KLa2NbO6 (C2/m), +2% biaxial strain in the (001) plane
functional: r2SCAN
frequency of the lowest Γ-point optical mode (negative values denote imaginary frequencies): 84.58 1/cm

KLiCu<sub>2</sub>Br<sub>4</sub> (I222)
functional: r2SCAN
frequency of the lowest Γ-point optical mode (negative values denote imaginary frequencies): 35.87 1/cm

Ba2SrPbPt2O6 (Cm), +0.8% biaxial strain in the (010) plane
functional: PBEsol
frequency of the lowest Γ-point optical mode (negative values denote imaginary frequencies): 32.56 1/cm

YZrInGa (F-43m)
functional: SOGGA
frequency of the lowest Γ-point optical mode (negative values denote imaginary frequencies): 132.0 1/cm

Ca<sub>2</sub>C<sub>3</sub> (C2/m)
functional: r2SCAN
frequency of the lowest Γ-point optical mode (negative values denote imaginary frequencies): 159.7 1/cm

ScVB4 (P6/mmm)
functional: PBEsol
frequency of the lowest Γ-point optical mode (negative values denote imaginary frequencies): 278.6 1/cm
phonon contribution to the basal-plane electrical resistivity at room temperature: 8.398 μΩ cm
e-ph resistivity at room temperature (I ∥ c): 17.73 μΩ cm
electron-phonon coupling constant λ: 0.194
mean free path l<sub>e</sub> of conduction electrons at room temperature: 19.43 nm

Au3Cu (Pm-3m), +1.2% shear strain between [110] and [001]
functional: PBEsol
frequency of the lowest Γ-point optical mode (negative values denote imaginary frequencies): 85.00 1/cm

AuZn<sub>3</sub> (Pm-3m)
functional: PBEsol
frequency of the lowest Γ-point optical mode (negative values denote imaginary frequencies): 81.37 1/cm